Calculated properties

Hf3GeC2 (P63/mmc, no. 194) | r²SCAN | cell volume: 176.9 Å³ | number of formula units Z: 2
Ba2CuWO6 (I4/mmm, no. 139) | PET-OMat-S (machine-learned potential) | cell volume: 279.3 Å³ | number of atoms in the cell: 20
RuAu (P-3m1, no. 164) | BEEF-vdW | cell volume: 65.29 Å³ | number of atoms in the cell: 4 | volume per atom: 16.32 Å³
LuCuGa (P63/mmc, no. 194) | r2SCAN+SOC | cell volume: 107.0 Å³ | number of formula units Z: 2
CoCuTe3 (C2/m, no. 12) | rev-vdW-DF2 | cell volume (Z = 4): 440.4 Å³ | volume per atom: 22.02 Å³
Tl3TaTe4 (I-43m, no. 217) | SOGGA11 | cell volume: 860.1 Å³ | number of atoms in the cell: 16
InGaPAs (P3m1, no. 156) | SevenNet-l3i5 (machine-learned potential) | cell volume (4 atoms): 101.0 Å³ | volume per atom: 25.24 Å³
CaFe2O4-type NaTi2O4 | SevenNet-l3i5 (machine-learned potential) | cell volume: 301.1 Å³ | number of atoms in the cell: 28
Ga2Al4Sb5As (Cm, no. 8) | PBEsol | cell volume (24 atoms): 672.4 Å³
Sc2TiB6 (R-3m, no. 166) | PBEsol | cell volume (hexagonal axes): 251.9 Å³ | number of atoms in the cell: 27 | volume per atom: 9.331 Å³
Co3NiSi4 (R3, no. 146) | WC | cell volume (hexagonal axes, Z = 3): 258.5 Å³
zinc-blende GaBi (F-43m) | r²SCAN | cell volume: 256.5 Å³ | number of atoms in the cell: 8
Ni2MnSi (P4/mmm) | r²SCAN | cell volume (Z = 1): 45.60 Å³
KAu31S16 (R-3m) | B3LYP | cell volume (hexagonal axes): 3868 Å³ | number of atoms in the cell: 144
SnSi2Ge2O9 (C2) | MACE-MPA-0 (machine-learned potential) | cell volume: 348.1 Å³ | number of formula units Z: 2 | volume per atom: 12.43 Å³
GdSc4N5 (C2/m, no. 12) | r²SCAN | cell volume: 244.2 Å³ | number of atoms in the cell: 20
MgZn2SeTe2 (P3m1, no. 156) | PBEsol | cell volume: 165.8 Å³ | number of formula units Z: 1
V4N3 (I4/mmm, no. 139) | optB88-vdW | cell volume: 133.9 Å³ | number of atoms in the cell: 14
ZrVSbO7 (P21/c) | r2SCAN+rVV10 | cell volume (Z = 4): 586.8 Å³
Cd2HfZrN4 (Cmmm, no. 65) | PBEsol | cell volume (16 atoms): 195.7 Å³
SrMg6Al2 (P4/mmm) | PET-OMAD-S (machine-learned potential) | cell volume: 215.5 Å³ | number of atoms in the cell: 9
CdBiO2Cl (P21/m) | LDA | cell volume: 181.3 Å³ | number of formula units Z: 2
LiSrAs (Pnma) | r2SCAN+rVV10 | cell volume: 274.8 Å³ | number of formula units Z: 4
Sr3CoSb2O9 (C2/m) | r2SCAN+U+rVV10 | cell volume: 761.4 Å³ | number of atoms in the cell: 60
Zr4Ru2NiGa (R-3m) | PBEsol | cell volume (hexagonal axes, 24 atoms): 410.0 Å³
NaCaBi (F-43m, no. 216) | PBEsol | cell volume (12 atoms): 410.3 Å³
AlGeP (P3m1) | MS2 | cell volume (Z = 2): 128.2 Å³
V2Mn3CoPb2 (R3m, no. 160) | r2SCAN+rVV10 | cell volume (hexagonal axes, Z = 3): 328.0 Å³ | volume per atom: 13.67 Å³
Mg2OsGa3 (R-3m, no. 166) | r²SCAN | cell volume (hexagonal axes, Z = 3): 295.5 Å³
Sr3P2 (C2/m, no. 12) | HSE06 | cell volume (Z = 6): 977.7 Å³ | volume per atom: 32.59 Å³
Al3AsSb2 (P3m1, no. 156) | PET-MAD-S 1.6 (machine-learned potential) | cell volume (Z = 1): 163.7 Å³
LiGaO2 (I-42d) | r2SCAN+rVV10 | cell volume (16 atoms): 169.7 Å³